r2SCAN+rVV10 gives BaCaMgAs2 (space group Cmc21) (at 300 K) a 100 × F_cubic/F_harmonic at classical thermal displacements of 18, a percentage of the inverse lifetime of heat-carrying phonons due to four-phonon collisions of 6 and a 100 × κC/(κP + κC) of 4.
DFT (r2SCAN) gives an Al_In center (site 1 of 3) in Ag2 In1 (space group P-6m2) (substituted fraction x = 1/16) a unit cell dimension a of 3.078 Å, a lattice constant c of 28.12 Å, a mean dopant–neighbour distance over the 12 closest atoms of 2.977 Å and a ΔV/V (per-atom volumes) of -0.874 %.
DFT-PBEsol gives Mn6Sn2CN (space group C2/m) a mean N–neighbor distance (6 nearest neighbors) of 1.937 Å and a mean C–neighbor distance (6 nearest neighbors) of 1.961 Å.
r2SCAN shifted to the HSE06 gap gives Ag3 F12 La1 (space group R-3c) a direct absorption onset at α = 1 μm⁻¹ of 3.61 eV, a computed absorption onset relative to the band gap of 0.03 eV, a direct absorption onset at α = 10 μm⁻¹ of 3.76 eV, an absorption coefficient at 589 nm from direct transitions of 0.00 per μm and an ideal PCE at 0.5 μm absorber thickness (direct transitions only) of 0.8 %.
DFT-PBEsol gives Fe1 P1 Pd1 (space group P4/nmm) a formation energy from the elements of -0.60 eV atom⁻¹.
r2SCAN+rVV10 shifted to the HSE06 gap gives NbSe2IBr (space group P-1) a refractive index extrapolated to infinite wavelength of 2.66, a high-frequency dielectric constant of 7.06, a refractive index at 589 nm of 2.94, a Δn (long-wavelength limit) of 0.266, a birefringence at a wavelength of 589 nm of 0.389 and a direct absorption onset at α = 1 μm⁻¹ of 2.03 eV.
r2SCAN+rVV10 with HSE06 band edges predicts that I-42d ZnGeP2(101) on top of I-42d ZnSiAs2(101), lattice match 2 (remark: not checked against measurements) has a VBM of the film relative to the substrate of -0.28 eV and a CBM of the film relative to the substrate of -0.11 eV.
DFT (r2SCAN) predicts that Pt1 Rh2 Y3 (space group P4/mmm) has an unscreened plasma frequency of 4.96 eV, an rms band velocity at the Fermi level of 5.93 ×10⁵ m/s, a bulk resistivity × electron mean free path of 13.8 ×10⁻¹⁶ Ω m², a ħω_p,min of 4.41 eV, an ωp,max of 5.89 eV and a best-axis ρλ of 11.3 ×10⁻¹⁶ Ω m².